1. TlNO2 (P3121): r2SCAN unit cell volume 196.9 Å³, number of atoms in the cell 12, volume per atom 16.41 Å³
2. InAl2Ga3N6 (Pm): TPSS unit cell volume (Z = 1) 142.7 Å³, volume per atom 11.89 Å³
3. BaMn2N3 (Cmcm): r2SCAN unit cell volume (24 atoms) 361.2 Å³, volume per atom 15.05 Å³
4. TiPtCo₂Si₂ (P-4m2, No. 115): rSCAN unit cell volume 85.48 Å³, number of formula units Z 1
5. ZnAg₂SiO₄ (Pc, No. 7): HSE06 unit cell volume (Z = 2) 211.1 Å³
6. RuNb₂TiN₄ (Pmm2, No. 25): rVV10 unit cell volume (8 atoms) 91.00 Å³
7. MoCrY₂CSi₂ (Cm, No. 8): HSE06 unit cell volume (14 atoms) 230.5 Å³, volume per atom 16.47 Å³
8. NiIrSi (Pnma, No. 62): PBE unit cell volume (Z = 4) 149.6 Å³